DFT results

YAgCuIn (Imm2); r²SCAN; cell volume (8 atoms) 156.5 Å³
SrCu2Se4 (I41/a); PBEsol+D3(BJ); cell volume V (Z = 4) 639.2 Å³; volume per atom 22.83 Å³
K2ZrSe3 (C2/m); r²SCAN; cell volume V 844.1 Å³; number of atoms in the cell 24
GaAl3SbAs3 (P3m1); PBEsol; unit-cell volume 194.6 Å³; number of formula units Z 1
Y2GeO5 (Pnma); r²SCAN; unit cell volume (32 atoms) 417.9 Å³
ordered In0.5GaAl0.5O3 (R3); PBEsol; unit cell volume (hexagonal axes) 304.7 Å³; number of atoms in the cell 30; volume per atom 10.16 Å³
Pt4Pd3Au5 (Cm); PBEsol; cell volume V 375.7 Å³; number of atoms in the cell 24
CoPt2Pd (P-1); EAM (force field); cell volume V (4 atoms) 55.54 Å³
L12 Pt3In; sX-LDA; unit cell volume (Z = 1) 62.68 Å³
LaTiSi3 (P63/mmc); PET-OMAD-S (machine-learned potential); unit cell volume (10 atoms) 184.9 Å³
CsLi2(OH)3 (P21/m); r²SCAN; unit cell volume 204.1 Å³; number of atoms in the cell 18
L21 InMnAu2; SevenNet-l3i5 (machine-learned potential); unit cell volume 294.4 Å³; number of formula units Z 4